Task: estimate the DFT-LDA result for diamond cubic Sn.
Answer: conventional cell volume 263.7 Å³, number of atoms in the cell 8 and volume per atom 32.97 Å³

Task: estimate the optB86b-vdW result for Ag3Al2GaS6 [P31m].
Answer: conventional cell volume 221.7 Å³ and number of atoms in the cell 12

Q: What does r2SCAN meta-GGA give for CuCrO2 [R-3m]?
A: The conventional cell volume (hexagonal axes) is 129.8 Å³, the number of atoms in the cell is 12 and the volume per atom is 10.82 Å³.

Task: estimate the r2SCAN meta-GGA result for Mg5ZnS2Se2Te2 [P1].
Answer: conventional cell volume (Z = 1) 318.6 Å³

Task: estimate the rVV10 result for BiSe2 [P-1].
Answer: conventional cell volume 184.2 Å³ and number of formula units Z 2

Q: What does r²SCAN+U give for Cs4Mn3(AsF6)F9 [Pmmn]?
A: The conventional cell volume (Z = 2) is 870.8 Å³ and the volume per atom is 18.93 Å³.

Task: estimate the DFT (PBE) result for HfZrAs2P2 [Pm].
Answer: conventional cell volume (12 atoms) 215.1 Å³

Task: estimate the DFT (PBE) result for Cs2PbCdBr6 [Pmm2].
Answer: conventional cell volume (10 atoms) 383.9 Å³